First-principles data

LaCuZn intermetallic (space group Pmma); r2SCAN meta-GGA; shear modulus G 16.8 GPa; elastic modulus (E) 46.2 GPa; transverse contraction ratio 0.38; mass per unit volume 6.86 g cm⁻³; bulk modulus 57.8 GPa; Ranganathan–Ostoja-Starzewski anisotropy index 0.48
tantalum rhenium telluride TaReTe (space group F-43m); r2SCAN meta-GGA; shear modulus G 70 GPa; elastic modulus (E) 187 GPa
Pd3Si (space group Pnma); r2SCAN meta-GGA; shear modulus G 48 GPa; elastic modulus (E) 132 GPa
VPd₁₅Sn₄ intermetallic (space group P4/mmm); r2SCAN meta-GGA; shear modulus G 65.3 GPa; elastic modulus (E) 173 GPa; transverse contraction ratio 0.33; mass per unit volume 11.2 g cm⁻³; bulk modulus 169 GPa; Ranganathan–Ostoja-Starzewski anisotropy index 0.26
Ge2 Pd6 Sb1 (space group P-62m); r2SCAN meta-GGA; shear modulus G 37.2 GPa; elastic modulus (E) 103 GPa; transverse contraction ratio 0.38; mass per unit volume 10.5 g cm⁻³; bulk modulus 139 GPa; Ranganathan–Ostoja-Starzewski anisotropy index 2.1
Ca1 O8 P2 Sn1 (space group C2/m); r2SCAN meta-GGA; shear modulus G 52.9 GPa; elastic modulus (E) 129 GPa; transverse contraction ratio 0.22; mass per unit volume 3.83 g cm⁻³; bulk modulus 67.9 GPa; Ranganathan–Ostoja-Starzewski anisotropy index 0.86
Y₄Mg₅Ni₂ intermetallic (space group P2/m); r2SCAN meta-GGA; shear modulus G 17.2 GPa; elastic modulus (E) 45.7 GPa; transverse contraction ratio 0.33; mass per unit volume 3.67 g cm⁻³; bulk modulus 45.3 GPa; Ranganathan–Ostoja-Starzewski anisotropy index 1.2
B6 Ni21 Si2 (space group Fm-3m); r2SCAN meta-GGA; shear modulus G 87.3 GPa; elastic modulus (E) 234 GPa; transverse contraction ratio 0.34; mass per unit volume 8.19 g cm⁻³; bulk modulus 250 GPa; Ranganathan–Ostoja-Starzewski anisotropy index 0.00
ScPd5Zn4 (space group P4/mmm); r2SCAN meta-GGA; shear modulus G 33.1 GPa; elastic modulus (E) 92.4 GPa; transverse contraction ratio 0.40; mass per unit volume 9.47 g cm⁻³; bulk modulus 147 GPa; Ranganathan–Ostoja-Starzewski anisotropy index 15
Ag2BiO3 (space group Pnn2); r2SCAN meta-GGA; shear modulus G 13 GPa; elastic modulus (E) 37 GPa
LiCaFeN2 (space group P3m1); r2SCAN meta-GGA; shear modulus G 84 GPa; elastic modulus (E) 205 GPa
HfNiRh₂ intermetallic (space group P4/mmm); r2SCAN meta-GGA; shear modulus G 103 GPa; elastic modulus (E) 266 GPa; transverse contraction ratio 0.29; mass per unit volume 12.8 g cm⁻³; bulk modulus 214 GPa; Ranganathan–Ostoja-Starzewski anisotropy index 0.61
GeSi4O2S4 (space group I-4m2); r2SCAN meta-GGA; shear modulus G 26 GPa; elastic modulus (E) 65 GPa
iron gallium aluminum oxide FeGaAl₂O₆ (space group R3); r²SCAN+U; shear modulus G 126 GPa; elastic modulus (E) 322 GPa
strontium calcium lutetium oxide SrCa₃Lu₈O₁₆ (space group Pmc2₁); r2SCAN meta-GGA; shear modulus G 75 GPa; elastic modulus (E) 188 GPa
B1 Si3 Ta5 (space group P6₃/mcm); r2SCAN meta-GGA; shear modulus G 146 GPa; elastic modulus (E) 362 GPa; transverse contraction ratio 0.24; mass per unit volume 12.7 g cm⁻³; bulk modulus 235 GPa; Ranganathan–Ostoja-Starzewski anisotropy index 0.01
ScNiSn intermetallic (space group P-62m); r2SCAN meta-GGA; shear modulus G 64.4 GPa; elastic modulus (E) 163 GPa; transverse contraction ratio 0.26; mass per unit volume 7.02 g cm⁻³; bulk modulus 114 GPa; Ranganathan–Ostoja-Starzewski anisotropy index 0.54
plutonium iridium silicide PuIr₂Si₂ (space group P4/nmm); r2SCAN meta-GGA; shear modulus G 70.7 GPa; elastic modulus (E) 188 GPa; transverse contraction ratio 0.33; mass per unit volume 13.5 g cm⁻³; bulk modulus 188 GPa; Ranganathan–Ostoja-Starzewski anisotropy index 0.00
As1 Ca1 Li1 O4 (space group Cmcm); r2SCAN meta-GGA; shear modulus G 39 GPa; elastic modulus (E) 101 GPa
Cu2Al6O5(BO3)4 (space group Cm); r2SCAN meta-GGA; shear modulus G 79.4 GPa; elastic modulus (E) 199 GPa; transverse contraction ratio 0.25; mass per unit volume 3.16 g cm⁻³; bulk modulus 134 GPa; Ranganathan–Ostoja-Starzewski anisotropy index 0.56
calcium zinc telluride Ca₃ZnTe₄ (space group P-43m); r²SCAN+rVV10; shear modulus G 5 GPa; elastic modulus (E) 15 GPa
calcium scandium oxide CaSc₂O₄ (space group Fd-3m); r2SCAN meta-GGA; shear modulus G 51.8 GPa; elastic modulus (E) 139 GPa; transverse contraction ratio 0.34; mass per unit volume 3.46 g cm⁻³; bulk modulus 145 GPa; Ranganathan–Ostoja-Starzewski anisotropy index 1.3; vs experiment: CaSc2O4 (Pnma): density 3.89 g/cm³
barium yttrium gallium oxide Ba₂YGaO₅ (space group P2₁/c); r2SCAN meta-GGA; shear modulus G 45 GPa; elastic modulus (E) 115 GPa
K3Na(SeS)(CO3) (space group P31m); r2SCAN meta-GGA; shear modulus G 13 GPa; elastic modulus (E) 32 GPa
Sr₂In₃Bi₂ intermetallic (space group C2/m); r²SCAN+rVV10; shear modulus G 8.4 GPa; elastic modulus (E) 23.4 GPa; transverse contraction ratio 0.39; mass per unit volume 7.02 g cm⁻³; bulk modulus 36.2 GPa; Ranganathan–Ostoja-Starzewski anisotropy index 3.5
UMoO6 (space group P21/c); r2SCAN meta-GGA; shear modulus G 19 GPa; elastic modulus (E) 43 GPa
Sb1 Sc2 Te1 (space group P6₃/mmc); r2SCAN meta-GGA; shear modulus G 41 GPa; elastic modulus (E) 103 GPa
barium sulfide Ba₆S₅ (space group C2/m); r²SCAN+rVV10; shear modulus G 21.5 GPa; elastic modulus (E) 53.8 GPa; transverse contraction ratio 0.25; mass per unit volume 4.21 g cm⁻³; bulk modulus 36.1 GPa; Ranganathan–Ostoja-Starzewski anisotropy index 0.84
Pt1 S2 Se1 Y4 (space group P2/m); r2SCAN meta-GGA; shear modulus G 43.5 GPa; elastic modulus (E) 110 GPa; transverse contraction ratio 0.27; mass per unit volume 6.30 g cm⁻³; bulk modulus 79.8 GPa; Ranganathan–Ostoja-Starzewski anisotropy index 0.80
B2 TlCl; r²SCAN+rVV10; shear modulus G 13.3 GPa; elastic modulus (E) 35.0 GPa; transverse contraction ratio 0.32; mass per unit volume 7.30 g cm⁻³; bulk modulus 31.9 GPa; Ranganathan–Ostoja-Starzewski anisotropy index 0.01; vs experiment: shear modulus 9.3 GPa, Young's modulus 24 GPa, Poisson's ratio 0.33 (CsCl type, 300 K, Hill average from single-crystal constants, ultrasonic pulse), density 7.02 g/cm³, bulk modulus 23.6 GPa (cubic, single crystal, 293 K, from single-crystal elastic constants)
Co3In2O8 (space group C2/m); r2SCAN meta-GGA; shear modulus G 76 GPa; elastic modulus (E) 203 GPa
zirconium niobium carbide Zr₂Nb₂C₃ (space group C2/m); r2SCAN meta-GGA; shear modulus G 141 GPa; elastic modulus (E) 344 GPa